Computed values

[r2SCAN+rVV10] triclinic C16H8Br6IS12 [P-1]: color coordinate L* = 48, colour parameter a* = -4, b* (CIELAB color) = -4, C* = 5
[r2SCAN+U] Mn2AlO6 [P-31m]: color coordinate L* = 53, colour parameter a* = -5, b* (CIELAB color) = -5, C* = 7
[r²SCAN] rhombohedral Pd2PtSr4 [R-3m]: color coordinate L* = 76, colour parameter a* = -1, b* (CIELAB color) = 1, C* = 1
[r²SCAN] cubic AlFePtTi [F-43m]: color coordinate L* = 75, colour parameter a* = 1, b* (CIELAB color) = -5, C* = 5
[r²SCAN] orthorhombic BiMg6Pd5 [Immm]: color coordinate L* = 86, colour parameter a* = -1, b* (CIELAB color) = 5, C* = 5
[r²SCAN] Y2Zr2GaSb [I4mm]: color coordinate L* = 72, colour parameter a* = 3, b* (CIELAB color) = 0.00, C* = 3
[r²SCAN] Sc2Hf3NbN6 [C2/m]: color coordinate L* = 91, colour parameter a* = -3, b* (CIELAB color) = 16, C* = 17
[r²SCAN] rhombohedral PtRh2Sc4Zn [R-3m]: color coordinate L* = 71, colour parameter a* = 6, b* (CIELAB color) = 16, C* = 17